LDA predicts that AlBiO3 in C2/m has a volume of the conventional unit cell of 235.6 Å³ and a number of formula units Z of 4.
MACE-MPA-0+D3(BJ) (machine-learned potential) gives Ca2AuO2Cl in R-3m a volume of the conventional unit cell (hexagonal axes) of 340.3 Å³ and a number of formula units Z of 3.
r2SCAN gives LaPt3P in P4/nmm, #129 a volume of the conventional unit cell of 184.7 Å³ and a number of formula units Z of 2.
PBEsol gives Ag2Fe3Ge in R-3m, #166 (remark: not the ground state) a volume of the conventional unit cell (hexagonal axes) of 245.9 Å³ and a number of formula units Z of 3.
r²SCAN+rVV10 gives NiSe4 in P2/m, #10 a volume of the conventional unit cell of 658.8 Å³, a number of atoms in the cell of 30 and a volume per atom of 21.96 Å³.
vdW-DF-C09 predicts that Co2PtTiAl4 in Amm2, #38 has a volume of the conventional unit cell of 215.3 Å³ and a number of atoms in the cell of 16.
r²SCAN+rVV10 gives LaSnSbO6 in P312, #149 a volume of the conventional unit cell (Z = 1) of 127.5 Å³.
PBEsol predicts that Mg2Ga3 in R-3m, #166 has a volume of the conventional unit cell (hexagonal axes) of 280.9 Å³ and a number of atoms in the cell of 15.